| formula | symmetry | theory | result |
|---|---|---|---|
| Ag3Br4K | Pm-3m | r2SCAN+rVV10 | conventional cell volume 206.7 Å³; number of atoms in the cell 8; volume per atom 25.84 Å³ |
| SeTe3Zr2 | P3m1 | optB88-vdW | conventional cell volume 183.7 Å³; number of formula units Z 1 |